First-principles data

| formula | symmetry | case | method | mean fractional linewidth ⟨Γ/ω⟩ at T = 300 K from the phonon BTE (r2SCAN, one element assigned a different mass) [%] | coherence fraction κC/(κP + κC) at 300 K from r2SCAN BTE calculations with one element's mass modified [%] | four-phonon contribution to the total scattering rate of heat-carrying phonons at 300 K with one element's mass modified (BTE, r2SCAN) [%] | mean free path Λ50 at which the normalized cumulative κ_lat reaches 0.5 (r²SCAN BTE, one element's mass modified, T = 300 K) [nm] |
|---|---|---|---|---|---|---|---|
| monoclinic BaZn₂(PO₄)₂ | No. 14 | temperature: 300, mass of: Ba, mass: 40.1 | Boltzmann equation in r2SCAN, with Ba's mass set to 40.1 | 4.78 | 32.98 | 33.9 | 19.8 |